## GeSi$_7$C$_2$ in Imm2
rMS-RPBEl results
cell volume: 318.3 Å³
number of formula units Z: 2

## Zr$_4$AsP$_3$Te$_2$Se$_2$ in P1
DFT-PBEsol results
conventional cell volume (12 atoms): 241.2 Å³
volume per atom: 20.10 Å³

## Sc$_2$Cu$_3$Ag in P4mm
DFT-r2SCAN results
unit-cell volume: 94.74 Å³
number of formula units Z: 1

## Na$_2$SiTeO$_6$ in P$\bar{1}$
DFT-PBE results
volume of the unit cell (Z = 2): 239.4 Å³

## TaNb5Co10C4 in P4/m
DFT-PBE results
conventional cell volume: 231.4 Å³
number of formula units Z: 1
volume per atom: 11.57 Å³

## CoRe2O8 in Cm
r2SCAN+U results
unit cell volume (22 atoms): 457.4 Å³

## MgSb2Te4 in R-3m
vdW-DF3-opt2 results
unit cell volume (hexagonal axes, Z = 3): 650.4 Å³

## GeP in Fm-3m
DFT-r2SCAN results
unit cell volume (Z = 4): 136.4 Å³

## WNb$_2$ in P$\bar{3}$m1
PET-OMAD-S (machine-learned potential) results
volume of the unit cell (3 atoms): 50.50 Å³

## IrNi$_7$Si$_8$ in Cm
GFN1-xTB (tight binding) results
remark: doubtful: it relaxed to a cell whose proportions differ from the given one's by over 8%
volume of the unit cell (Z = 2): 449.6 Å³

## In3GaPSb3 in R3m
DFT-PBEsol results
unit-cell volume (hexagonal axes, 24 atoms): 736.9 Å³
volume per atom: 30.70 Å³

## ZrAg$_2$Ga in I4/mmm
r2SCAN+SOC results
unit-cell volume: 144.4 Å³
number of atoms in the cell: 8
volume per atom: 18.04 Å³